Calculated properties

Formula & Space group & Theory & Result \\
\hline
ordered Hf$_{2}$Ge$_{0.5}$Si$_{0.5}$ & I422, tetragonal & GGA-PBEsol & volume of the unit cell (12 atoms) 221.7 Å³ \\
Cu$_{2}$CdSnS$_{2}$Se$_{2}$ & Fmm2, orthorhombic & HISS+SOC & volume of the unit cell (Z = 4) 730.1 Å³ \\
CuZnGaSb$_{2}$ & Pmmm, orthorhombic & PET-MAD-S 1.6 (machine-learned potential) & volume of the unit cell (Z = 1) 106.0 Å³ \\
SnGe2O6 & C2 & SevenNet-0 (machine-learned potential) & volume of the unit cell 280.5 Å³; number of formula units Z 2 \\
Ag2ZnF4 & Pbca & r²SCAN & volume of the unit cell (Z = 4) 377.2 Å³ \\
ZrSb & Fm-3m, cubic & r²SCAN & volume of the unit cell (8 atoms) 199.8 Å³ \\
Ca$_{6}$HfO$_{8}$ & Fm-3m, cubic & r²SCAN & volume of the unit cell (Z = 4) 865.2 Å³ \\
Mg2HfZn3 & P4/mmm & MS1 & volume of the unit cell 103.0 Å³; number of formula units Z 1; volume per atom 17.16 Å³ \\
RbKNaRhH$_{6}$ & P3m1, trigonal & BLYP & volume of the unit cell 186.3 Å³; number of formula units Z 1 \\
La$_{3}$CuGeS$_{7}$ & P6$_{3}$, hexagonal & r²SCAN & volume of the unit cell (Z = 2) 551.0 Å³; volume per atom 22.96 Å³ \\
Ti3Pd2In3 & P-62m & GGA-PBE & volume of the unit cell (8 atoms) 147.8 Å³ \\
CoNi$_{5}$ & P2/m, monoclinic & r²SCAN & volume of the unit cell 63.33 Å³; number of formula units Z 1; volume per atom 10.55 Å³ \\
ordered Rb$_{0.5}$K$_{0.5}$ClF & Cmcm, orthorhombic & PET-MAD-S 1.6 (machine-learned potential) & volume of the unit cell (24 atoms) 561.4 Å³ \\
Y$_{3}$Al$_{4}$Ge$_{2}$ & P-62m, hexagonal & AM05 & volume of the unit cell 178.4 Å³; number of atoms in the cell 9 \\
BaTlSiH & P3m1, trigonal & GGA-PBE & volume of the unit cell (4 atoms) 97.98 Å³ \\
AlAs & - & PBE+D3(BJ) & volume of the unit cell 185.5 Å³; number of formula units Z 4; volume per atom 23.19 Å³ \\